When RbReCl6 (space group C2/c, #15) is calculated with r²SCAN+rVV10, the distance to the convex hull is 1 meV/atom, the E_coh per atom is 3.38 eV/atom, the total density of states (TDOS) at E_F is 0.50 per eV per atom, the bare Sommerfeld coefficient is 9.44 mJ/(mol K²), the calculated density is 3.95 g/cm^3 and the spin-orbit-corrected formation energy per atom is -1.291 eV/atom.

We ran DFT-r2SCAN on CaPt7Bi2P2 (space group I4/mmm) and found that its distance to the convex hull is 43 meV/atom, its E_coh per atom is 5.01 eV/atom, its total density of states (TDOS) at E_F is 0.44 per eV per atom, its bare Sommerfeld coefficient is 12.4 mJ/(mol K²), its calculated density is 13.42 g/cm^3 and its spin-orbit-corrected formation energy per atom is -0.520 eV/atom.

We ran DFT-r2SCAN on Ti6MnAl3 (space group P21/m) and found that its distance to the convex hull is 62 meV/atom, its E_coh per atom is 4.50 eV/atom, its total density of states (TDOS) at E_F is 0.68 per eV per atom, its bare Sommerfeld coefficient is 16.0 mJ/(mol K²) and its calculated density is 4.31 g/cm^3.

When Zr2Ti4Ga3C3 (space group C2/c, #15) is calculated with DFT-r2SCAN, the distance to the convex hull is 3 meV/atom, the E_coh per atom is 5.99 eV/atom, the total density of states (TDOS) at E_F is 0.40 per eV per atom, the bare Sommerfeld coefficient is 11.2 mJ/(mol K²) and the calculated density is 5.96 g/cm^3.

We ran DFT-r2SCAN on CsRb6KO (space group P1) and found that its distance to the convex hull is 26 meV/atom, its E_coh per atom is 1.35 eV/atom, its total density of states (TDOS) at E_F is 0.63 per eV per atom, its bare Sommerfeld coefficient is 13.32 mJ/(mol K²) and its calculated density is 1.78 g/cm^3.

When Mg14AlBi (space group Amm2, #38) is calculated with DFT-r2SCAN, the distance to the convex hull is 60 meV/atom, the E_coh per atom is 1.86 eV/atom, the total density of states (TDOS) at E_F is 0.34 per eV per atom, the bare Sommerfeld coefficient is 12.8 mJ/(mol K²), the calculated density is 2.64 g/cm^3 and the spin-orbit-corrected formation energy per atom is 0.013 eV/atom.

When Cs2LaU3O12 (space group R-3m, #166) is calculated with DFT-r2SCAN, the distance to the convex hull is 81 meV/atom, the E_coh per atom is 6.16 eV/atom, the total density of states (TDOS) at E_F is 0.44 per eV per atom, the bare Sommerfeld coefficient is 18.5 mJ/(mol K²), the calculated density is 5.98 g/cm^3 and the spin-orbit-corrected formation energy per atom is -3.120 eV/atom.

We ran DFT-r2SCAN on Pt2AuIn (space group Pmmm, #47) and found that its distance to the convex hull is 78 meV/atom, its E_coh per atom is 4.60 eV/atom, its total density of states (TDOS) at E_F is 0.24 per eV per atom, its bare Sommerfeld coefficient is 2.24 mJ/(mol K²), its calculated density is 17.29 g/cm^3 and its spin-orbit-corrected formation energy per atom is -0.281 eV/atom.

We ran DFT-r2SCAN on CaIr2Al2 (space group P4/nmm, #129) and found that its distance to the convex hull is 31 meV/atom, its E_coh per atom is 5.54 eV/atom, its total density of states (TDOS) at E_F is 0.32 per eV per atom, its bare Sommerfeld coefficient is 3.75 mJ/(mol K²), its calculated density is 8.81 g/cm^3 and its spin-orbit-corrected formation energy per atom is -0.811 eV/atom.

We ran r²SCAN+U+rVV10 on Tl5V3Cl12 (space group P-62m, #189) and found that its distance to the convex hull is 15 meV/atom, its total density of states (TDOS) at E_F is 0.24 per eV per atom, its bare Sommerfeld coefficient is 11.4 mJ/(mol K²), its calculated density is 5.01 g/cm^3 and its spin-orbit-corrected formation energy per atom is -1.330 eV/atom.

When Zr2Ti3Ir (space group P6_3/mmc, #194) is calculated with DFT-r2SCAN, the distance to the convex hull is 13 meV/atom, the E_coh per atom is 5.89 eV/atom, the total density of states (TDOS) at E_F is 1.01 per eV per atom, the bare Sommerfeld coefficient is 14.28 mJ/(mol K²), the calculated density is 7.82 g/cm^3 and the spin-orbit-corrected formation energy per atom is -0.465 eV/atom.

When La4Ga3 (space group R-3m, #166) is calculated with DFT-r2SCAN, the distance to the convex hull is 111 meV/atom, the E_coh per atom is 3.97 eV/atom, the total density of states (TDOS) at E_F is 1.13 per eV per atom, the bare Sommerfeld coefficient is 18.62 mJ/(mol K²) and the calculated density is 6.13 g/cm^3.